We ran r²SCAN on sinoite (Si2ON2) and found that its percent change of axes for 1 percent of volume (a) is 0.26, its percent change of axes for 1 percent of volume (b) is 0.42 and its percent change of axes for 1 percent of volume (c) is 0.32.

When triclinic Y2W2O9 [P-1] is calculated with r2SCAN shifted to the HSE06 gap, the onset of direct absorption at 1 per μm is 4.69 eV, the computed onset above band gap is 0.21 eV, the onset of direct absorption at 10 per μm is 5.14 eV, the direct absorption at 589 nm is 0.00 per μm and the efficiency of an ideal solar cell 0.5 μm thick by direct absorption is 0.0 %.